Formula, Space group, Method, Result
alpha-quartz beryllium fluoride, P3_121, GGA-PBEsol, unit cell volume (9 atoms) 103.3 Å³
YFe2Al2B, P4/mmm, r²SCAN, cell volume (6 atoms) 88.02 Å³
NaAcW2O8, I-4, r²SCAN, unit-cell volume 351.4 Å³; number of atoms in the cell 24
LaAu2Ge2, I4/mmm, r2SCAN+D4, conventional cell volume (10 atoms) 207.3 Å³
Cu2RuPtZn, C2, PET-OMAD-S (machine-learned potential), volume of the unit cell (20 atoms) 259.2 Å³; volume per atom 12.96 Å³
ordered Cd0.625Hg0.375Se0.75Te0.25, R3m, HISS, cell volume V (hexagonal axes) 1443 Å³; number of atoms in the cell 48
C11H10Cl2N2O4, P-1, r2SCAN+rVV10, unit cell volume 607.3 Å³; number of formula units Z 2
ScZrTc2, Fm-3m, GGA-PBEsol, cell volume 267.8 Å³; number of formula units Z 4; volume per atom 16.74 Å³
LaH2Cl, R-3m, HSE06+D3, conventional cell volume (hexagonal axes) 416.8 Å³; number of atoms in the cell 24
VClBr3, Pmn2_1, rVV10, unit-cell volume 313.6 Å³; number of atoms in the cell 10
NaLaFeWO6, P2_1, r2SCAN+U, cell volume (20 atoms) 246.2 Å³; volume per atom 12.31 Å³
germanium oxide, Pnma, MS-B86bl, conventional cell volume (12 atoms) 124.6 Å³
K2CuNbSe4, Fddd, r²SCAN, cell volume V (Z = 8) 1885 Å³
Li3BeAsS, P4/nmm, r²SCAN, volume of the unit cell 173.9 Å³; number of atoms in the cell 12; volume per atom 14.49 Å³
Sn3Ge3S2Se2Te2, Cm, GGA-PBEsol, volume of the conventional unit cell (Z = 2) 600.6 Å³; volume per atom 25.02 Å³
Mg2Pd5Ag4Au, Cm, EAM (force field), volume of the conventional unit cell 399.1 Å³; number of atoms in the cell 24